First-principles data

Within r2SCAN meta-GGA, HfTa₂Pd₉ (I4/mmm) is found to have an electric field gradient V_zz at Hf of -9.90 ×10²¹ V/m², a quadrupole asymmetry parameter for hafnium of 0.00, a size of the Hf NMR quadrupolar coupling C_Q of 807 MHz, a max. NQR freq. (Hf) of 173 MHz, an electric field gradient V_zz at Ta of -9.20 ×10²¹ V/m² and a quadrupole asymmetry parameter for tantalum of 0.00.
Within r2SCAN meta-GGA, Zr₅Si₃ in contact with InGaAs₂(110) is found to have a specific interfacial energy of -0.114 J/m2.
Interstitial H in Nd3Se2I5 (Pnma) was studied in r²SCAN+rVV10, against HSE06's band edges (remark: 4f levels left out), where its depth of the defect's deepest level from the nearer band edge equals 1.26 eV, its donor ionization energy ΔE_D from the conduction band edge equals 1.26 eV, its acceptor level position above E_v equals 1.54 eV and its formation energy of H_i⁺ at the VBM equals 0.45 eV.
MnFe5CoGe (P2/m) (P2/m order with 29% unlike pairs) was studied in DFT (PBEsol), where its density of electronic states g(E) within roughly 0.4 eV on either side of the Fermi level equals 1.022 states/eV per atom, its degree of spin polarisation around E_F equals 2.94 %, its largest local spin magnetic moment μ_spin equals 2.401 μ_B and its energy relative to the Pm ordering equals 3.167 meV per atom.
RbNbO₃ (Cmcm) was studied in r²SCANh, of the electrons alone, at long wavelengths, where its linear birefringence equals 0.282 and its refractive index n equals 1.721.
BeIn2SiN4 (I-42m) was studied in r2SCAN meta-GGA, where its atomic volume equals 11.7 Å³ per atom.
Cmcm YBO3(100) on P63/mmc WSe2(0001) was studied in r²SCAN+rVV10 with HSE06 band edges, where its VBO (YBO₃ − WSe₂) equals -1.79 eV and its CBO (YBO₃ − WSe₂) equals 3.91 eV.
Within r2SCAN meta-GGA, CaSbF₅ (Pbcm) is found to have a ⟨V_Bader⟩(Ca) of 11.7 Å³, a ⟨V_Bader⟩(Sb) of 17.2 Å³ and a ⟨V_Bader⟩(F) of 13.5 Å³.
FeCoZnSi (P4/mmm) (superlattice period 1 + 1) was studied in DFT (PBEsol), where its calculated band-gap energy equals 0.00 eV.
Within r2SCAN meta-GGA, N at an interstitial site in Ca₂V₂O₇ (P1̄) is found to have a binding energy of a single interstitial N atom of -3.32 eV, an effective volume of one added nitrogen atom of 5.4 Å³ and a change in total magnetization of the cell upon insertion of one N atom of 1 μ_B.
LiTiI₄ (P2/m) was studied in r²SCAN+SOC, where its orbital magnetic moment of titanium with spins along [1 0 0.63] equals 0.034 μ_B and its orbital magnetic moment of titanium with spins along [−0.56 0 1] equals -0.046 μ_B.
SrAlGe (P-6m2) was studied in r2SCAN meta-GGA, where its electric field gradient V_zz at Sr equals 1.59 ×10²¹ V/m², its quadrupole asymmetry parameter for strontium equals 0.00, its size of the Sr NMR quadrupolar coupling C_Q equals 11.7 MHz, its max. NQR freq. (Sr) equals 1.95 MHz, its electric field gradient V_zz at Al equals 0.14 ×10²¹ V/m² and its quadrupole asymmetry parameter for aluminum equals 0.00.
Ta₄VMn₅ (P4/mmm) was studied in DFT (PBEsol), where its atomic volume equals 13.4 Å³ per atom.
CB electrons in delafossite CuInO₂ was studied in r²SCAN+SOC (remark: The undoped crystal's own electrons and holes change the coefficient by 10 μV/K or more up to 10¹⁸ per cm³ at 600 K and up to 10¹⁹ at 900 K, and the second set's often at heavier doping and lower temperature too. Those values hang on the gap, and on giving electrons and holes the same relaxation time. r2SCAN usually makes a gap too narrow. HSE06 gives these bands a gap of 1.68 eV), where its thermopower S with 1e+18 carriers/cm³ at 900 K equals -231 uV/K, its thermopower S with 1e+19 carriers/cm³ at 900 K equals -292 uV/K and its thermopower S with 1e+20 carriers/cm³ at 900 K equals -168 uV/K.
LiOsF6 (R-3) was studied in LC-ωPBE, where its magnetic moment per atom equals 0.38 Bohr magnetons per atom.
Within r2SCAN meta-GGA, Mg₂GaVO₆ (R3) is found to have a B/G ratio of 2.89, a longitudinal sound velocity of 5.86 km s⁻¹, a transverse sound velocity of 2.85 km s⁻¹, an average speed of sound of 3.21 km s⁻¹, a Debye temperature T_D of 443 K and a minimum lattice thermal conductivity κ_min of 1.4 W/(m·K).
Within r2SCAN meta-GGA, CaNiSiN (P4/nmm) is found to have a size of the N NMR quadrupolar coupling C_Q of 0.352 MHz and a max. NQR freq. (N) of 0.264 MHz.
CaCN2 (P21/c) was studied in r²SCAN shifted to the HSE06 gap, where its absorption threshold for vertical transitions at α = 1 μm⁻¹ equals 5.46 eV, its calculated absorption threshold measured from the band-gap energy equals 0.06 eV, its absorption threshold for vertical transitions at α = 10 μm⁻¹ equals 5.70 eV, its absorption coefficient at 589 nm from direct transitions equals 0.00 per μm and its photovoltaic efficiency limit of a 0.5 μm film from direct optical transitions equals 0.0 %.
Ti2Be17 (P63/mmc) was studied in r2SCAN meta-GGA, where its density of states at the Fermi level equals 0.17 per eV per atom.
Within DFT (PBEsol), CdSnSTe (Pmm2) (at the lattice parameters of CdHgSTe) is found to have a lowest q = 0 optical phonon frequency ν_opt (minus sign if imaginary) of -47.32 cm^-1.
The (112) surface of Na4FeO4 (P-1) (ending in O (out of NaO) over Na, Na (out of NaO) and NaFe) was studied in r²SCAN+U, where its μ_loc (topmost Fe atoms) equals 3.04 μ_B.
Holes in MgZn2O3 (Imm2) was studied in HSE06+SOC, where its largest ratio of power factor to scattering time at 300 K equals 18 ×10¹⁰ W/(m K² s), its largest ratio of power factor to scattering time at 600 K equals 48 ×10¹⁰ W/(m K² s) and its largest ratio of power factor to scattering time at 900 K equals 72 ×10¹⁰ W/(m K² s).
Within r²SCAN+U, FeOsO₄ (I4₁md) is found to have a VB1–VB2 splitting in the spin channel of the VBM of 0.32 eV.
SrRhGe₃ (I4mm) (external pressure of 2.5 GPa) was studied in r2SCAN meta-GGA, where its lowest q = 0 optical phonon frequency ν_opt (minus sign if imaginary) equals 109.4 cm^-1.